MgHg₃SeTe₃ in R3m
functional: DFT (PBEsol)
shear modulus (Hill average): 13.65 GPa
Young's modulus (Hill average): 36.93 GPa
elastic constant C11: 66.34 GPa
elastic constant C12: 34.37 GPa
elastic constant C13: 27.36 GPa
elastic constant C33: 64.84 GPa

Zr₃Co₈In in P3m1
functional: SevenNet-0 (machine-learned potential)
shear modulus (Hill average): 41.03 GPa
Young's modulus (Hill average): 113.5 GPa
elastic constant C11: 219.6 GPa
elastic constant C12: 131.3 GPa
elastic constant C13: 131.2 GPa
elastic constant C33: 232.9 GPa

Ru₄CoAl₅ in P4/mmm
functional: MACE-MPA-0 (machine-learned potential)
shear modulus (Hill average): 118.3 GPa
Young's modulus (Hill average): 293.7 GPa
elastic constant C11: 343.0 GPa
elastic constant C12: 110.4 GPa
elastic constant C13: 110.4 GPa
elastic constant C33: 353.6 GPa

LiBaSrO₆I in R3
functional: r2SCAN meta-GGA
remark: doubtful: the cell is unstable against strain in DFT
shear modulus (Hill average): 52.65 GPa
Young's modulus (Hill average): 132.6 GPa
Poisson's ratio (Hill average): 0.259
longitudinal speed of sound in a polycrystal: 5.296 km/s
transverse speed of sound in a polycrystal: 3.021 km/s
elastic Debye temperature: 424.1 K